LDA (rigid bands) predicts that Br|Si3|H with 24×10¹² electrons per cm² has a Stark shift of Eg of 33 meV, a gate voltage of 1.43 V and a gate-stack CET of 1.44 nm.